Computed values

Calculations on Hf$_{2}$V$_{3}$Cr (R$\bar{3}$m) with r2SCAN yield a total magnetic moment per atom of 0.33 μB per atom. Calculations on p-type carriers in Sr$_{6}$YSc(BO$_{3}$)$_{6}$ (R$\bar{3}$) with HSE06+SOC (remark: The holes are so heavy that they may hop rather than move in bands, which the calculation assumes) yield a thermoelectric power (TEP) at 600 K with doping of 1e+18 per cubic centimetre of 815 μV/K, a thermoelectric power (TEP) at 600 K with doping of 1e+19 per cubic centimetre of 616 μV/K, a thermoelectric power (TEP) at 600 K with doping of 1e+20 per cubic centimetre of 418 μV/K and a thermoelectric power (TEP) at 600 K with doping of 1e+21 per cubic centimetre of 217 μV/K. Calculations on Ba$_{3}$SrNb$_{2}$O$_{9}$ (P$\bar{3}$m1) (+6.75% shear strain between [0001] and [11-20]) with HSE06+BSE yield a binding energy E$_{b}$ of the lowest-energy direct exciton of 0.648 eV, a lowest bright exciton energy of 3.857 eV and a 589 nm refractive index with excitonic contributions included of 2.202. With r²SCAN+rVV10, we obtain for KCuTe (P63/mmc) a G of 22.6 GPa, an elastic modulus of 55.8 GPa, a Poisson's ratio of 0.23, a crystal density of 4.56 g/cm^3, a modulus of hydrostatic compression of 30.5 GPa and a universal anisotropy factor A$_{U}$ of 0.95. Calculations on the Sc$_{2}$SiSe(11$\bar{2}$0) surface (R$\bar{3}$m) (5.7 Å film) with LDA yield a density of states within about 0.2 eV of the Fermi energy of 0.938 states/eV per atom. With r²SCAN+D3(BJ), we obtain for the VAlO$_{3}$(1 0 0) surface (P2$_{1}$/m) (19.6 Å film) (remark: not the ground state) a surface energy per unit area of 1.85 J/m². Calculations on MnNi$_{2}$RhN (P4/mmm) with r2SCAN yield an atomic volume of 11.0 Å³/atom. Calculations on 6H-perovskite Ba$_{3}$MgRu$_{2}$O$_{9}$ with r²SCAN and HSE06 yield a low-frequency dielectric constant of 17.8. With r²SCAN+rVV10, we obtain for CsFeZrSe$_{3}$ (P2$_{1}$/m) an EFG V$_{zz}$ (Cs) of -8.97 ×10²¹ V/m², an EFG asymmetry parameter η at the Cs site of 0.50, a size of the Cs NMR quadrupolar coupling C$_{Q}$ of 0.744 MHz, a highest ν$_{NQR}$(Cs) of 0.155 MHz, an EFG V$_{zz}$ (Fe) of -8.36 ×10²¹ V/m² and an EFG asymmetry parameter η at the Fe site of 0.33. With r2SCAN, we obtain for ZrTi3Fe2 (P4/mmm) a total magnetic moment per atom of 0.07 μB per atom. Calculations on CaBiRh$_{2}$O$_{6}$ (R3) with r2SCAN yield a 3d-projected local density of states at the Fermi level per eV per calcium atom of 0.023, a 6s-projected local density of states at the Fermi level per eV per bismuth atom of 0.19, a 6p-projected local density of states at the Fermi level per eV per bismuth atom of 0.17, a 4d-projected local density of states at the Fermi level per eV per rhodium atom of 1.00 and a 2p-projected local density of states at the Fermi level per eV per oxygen atom of 0.28. Calculations on K$_{3}$Np$_{2}$PuTe$_{6}$ (C2/m) with r²SCAN+rVV10 yield a m$_{e}$* (DOS) of 9.8 mₑ, a conduction band effective density of states N$_{c}$ at room temperature of 7.7e+20 per cm³, a CB1–CB2 separation within the CBM spin channel of 0.00 eV, an energy distance to the bottom of the conduction band of opposite spin of 0.87 eV, an effective mass of holes of 1.5 mₑ and a DOS effective mass m*$_{DOS}$ (holes) of 1.9 mₑ. With HSE06, we obtain for interstitial Fe in zinc-blende CdS (F-43m) (remark: further charges may be stable) an emission bandwidth at room temperature for hole capture by a center of charge +1 of 0.54 eV. With PBEsol, we obtain for Ac$_{2}$OH$_{4}$ (R$\bar{3}$m) a m$_{h}$* (harmonic average over directions) of 0.580 mₑ, a G$_{H}$ of 33.90 GPa, a Hill-averaged Young's modulus of 89.49 GPa, an elastic constant C$_{11}$ of 162.1 GPa and an elastic constant C$_{12}$ of 86.10 GPa. With r2SCAN, we obtain for NiRh$_{5}$Zn$_{2}$B$_{2}$ (P4/mbm) a saturation magnetic polarisation J$_{s}$ of 0.14 T and a spin polarization at the Fermi level of -9 %. Calculations on amorphous Ni70W30 with r2SCAN (remark: a learned potential made the glass; some cells are partly ordered; this method failed its lab check) yield a total thermal conductivity κ$_{tot}$ at room temperature of 5.99 W/(m·K), an electronic thermal conductivity at room temperature of 5.33 W/(m·K) and a phononic thermal conductivity k$_{ph}$ at room temperature of 0.66 W/(m·K). With r²SCAN+rVV10, we obtain for C$_{19}$H$_{15}$N$_{3}$ (P$\bar{1}$) a ΔE$_{hull}$ of 194 meV atom⁻¹, a cohesive energy per atom of 5.27 eV per atom and a crystal density of 1.37 g/cm^3. Calculations on YInSe$_{2}$ (R$\bar{3}$m) with r²SCAN and r²SCAN+rVV10 yield a max. polar LO freq. of 230 cm⁻¹. Calculations on B vacancy in BaB2Se4 (Cc) (site 4a at 0.31 0.14 0.59, in the growth that favours it most) with r²SCAN+rVV10 with HSE06 band edges yield an E$_{form}$ (E$_{F}$ at midgap) of 0.73 eV. Calculations on Cr4MnFe2 (I4/mmm) (double counting: fixed, bands: r2scan, kelvin: 600) with r²SCAN+DMFT at 600 K with a fixed double counting yield a spectral weight on magnetic ions normalised to the total at the poorer edge of the DMFT energy gap, assigned 0 if there is no gap or a broad band sets it of 0.00 %. Calculations on MnF$_{5}$ (Pnma) with r²SCAN+U+rVV10 yield an average net Bader charge per Mn atom of 2.35 e and an average net Bader charge per F atom of -0.47 e. With r2SCAN, we obtain for Sc2MgZrN (P4/mmm) an optical absorption per unit volume of a small spherical particle in water between 400 and 700 nm of 17 μm²/μm³ and an optical absorption per unit volume of a small spherical particle in water between 700 and 1350 nm of 6.0 μm²/μm³. Calculations on NdZn$_{3}$Pb (I4mm) with r2SCAN yield an atomic volume of 21.2 Å³/atom. With r2SCAN, we obtain for Gd$_{3}$Cu$_{4}$Ge$_{4}$ (Immm) an elastic stiffness C44 of 57.8 GPa, an elastic stiffness C55 of 69.6 GPa and an elastic stiffness C66 of 86.6 GPa. Calculations on Cu$_{3}$AsS$_{4}$ (P$\bar{4}$3m) with r2SCAN yield a band center ε_3p − E$_{F}$ of occupied S states of -4.33 eV. Calculations on PtCu2Au2 (Cmmm) with r2SCAN yield an Im ε$_{inter}$ at ħω = 0.5 eV of 52, an Im ε$_{inter}$ at ħω = 0.75 eV of 29, an Im ε$_{inter}$ at ħω = 1 eV of 23, an Im ε$_{inter}$ at ħω = 1.25 eV of 18, an Im ε$_{inter}$ at ħω = 1.5 eV of 15 and an Im ε$_{inter}$ at ħω = 2 eV of 16. Calculations on Gd2SnI2 (P-3m1) with r²SCAN+rVV10 yield a ΔE$_{hull}$ of 0.0 meV atom⁻¹, a cohesive energy per atom of 4.27 eV per atom, a crystal density of 6.34 g/cm^3 and a DFT+SOC formation energy of -1.268 eV per atom. Experiment gives Mn2Ga (D022, I4/mmm) a saturation moment per atom of 0.47 μB. With r2SCAN, we obtain for Mn$_{2}$Ga (P6$_{3}$/mmc) a total magnetic moment per atom of 0.00 μB per atom. Calculations on BaAgCl6 (R-3m) with PET-MAD-S 1.6 (machine-learned potential) yield a minimum optical phonon frequency ω$_{min}$ at the Γ point (imaginary modes negative) of 43.37 cm⁻¹. With r2SCAN, we obtain for Ho$_{2}$RhIn$_{8}$ (P4/mmm) an average net Bader charge per Ho atom of 1.37 e, an average net Bader charge per Rh atom of -0.99 e and an average net Bader charge per In atom of -0.22 e. With r2SCAN, we obtain for Ni$_{4}$Pt (I4/m) a plasma frequency ω$_{p}$ of 6.04 eV, a root mean square (RMS) electron velocity on the Fermi surface of 3.84 ×10⁵ m/s, a product of electrical resistivity ρ and carrier mean free path λ of 6.55 ×10⁻¹⁶ Ω m², a minimum plasma frequency of 5.90 eV, a Drude plasma energy (maximum over directions) of 6.11 eV and a product of bulk resistivity and mean free path (ρ$_{0λ}$) along the optimal axis of 6.48 ×10⁻¹⁶ Ω m². Calculations on Y$_{4}$Ga$_{2}$O$_{9}$ (Pbcn) with r2SCAN yield a ΔE$_{hull}$ of 59 meV atom⁻¹, a cohesive energy per atom of 6.43 eV per atom and a crystal density of 5.18 g/cm^3.